Q: What does r2SCAN+rVV10 give for monoclinic BaCl6Ir in C2/c?
A: The energy above hull is 0.0 meV/atom, the cohesive energy is 3.79 eV/atom, the density is 4.29 g/cm³ and the formation energy with spin-orbit coupling is -1.590 eV/atom.